Compound  Symmetry  Method  Wannier exciton Bohr radius aX [angstrom]  Wannier–Mott exciton Rydberg energy Ry* [eV]
Zn2NF  P41212  the Wannier-Mott model (on r2SCAN's masses and permittivity)  10.5  0.168
Li₂ZrN₂  P-3m1  the Wannier-Mott model (on r2SCAN's masses and permittivity)  9.1  0.119
Li3Zn3PS3  Cmc21  the Wannier-Mott model (on r2SCAN's masses and permittivity)  17.4  0.073
wurtz-kesterite Cu₂ZnSnS₄  -  the Wannier-Mott model (on r2SCAN's masses and permittivity)  53.8  0.015